Calculated properties

PET-OMAD-S (machine-learned potential) predicts that Zn2SSe (space group R-3m, No. 166) has a volume of the unit cell (hexagonal axes, 12 atoms) of 204.6 Å³ and a volume per atom of 17.05 Å³.

EAM (force field) gives Pt3Cu8 (space group C2/m, No. 12) a conventional cell volume (22 atoms) of 261.9 Å³.

PET-OMat-S (machine-learned potential) predicts that HgCu2SiSTe2Se (space group Cm, No. 8) has a cell volume V of 401.1 Å³ and a number of atoms in the cell of 16.

SevenNet-l3i5 (machine-learned potential) gives CsCO3 (space group R-3c, No. 167) a volume of the conventional unit cell (hexagonal axes) of 730.1 Å³ and a number of atoms in the cell of 30.

DFT-PBE predicts that Ag3InO2 (space group R-3m, No. 166) has a cell volume (hexagonal axes, Z = 3) of 360.8 Å³ and a volume per atom of 20.04 Å³.

DFT-r2SCAN predicts that GaAlHgSe4 (space group I-4, No. 82) has a volume of the conventional unit cell of 366.1 Å³ and a number of atoms in the cell of 14.

DFT-r2SCAN gives Ba3Ge2Se2 (space group P2/c) a volume of the conventional unit cell of 1031 Å³ and a number of atoms in the cell of 28.

DFT-PBEsol predicts that InAgCl2 (space group R-3m, No. 166) has a volume of the unit cell (hexagonal axes, 12 atoms) of 294.1 Å³.

PET-OMat-S (machine-learned potential) predicts that famatinite Ga3InAs4 has a volume of the unit cell of 403.4 Å³ and a number of formula units Z of 2.

MACE-MPA-0 (machine-learned potential) gives Al3InAsPSb2 (space group I212121, No. 24) a volume of the conventional unit cell of 871.3 Å³ and a number of atoms in the cell of 32.

rev-vdW-DF2 gives Mo2WTaC4 (space group Pmm2, No. 25) a conventional cell volume (8 atoms) of 85.07 Å³.

DFT-r2SCAN predicts that ReRb2F7 (space group C2/c, No. 15) has a unit cell volume of 663.2 Å³ and a number of atoms in the cell of 40.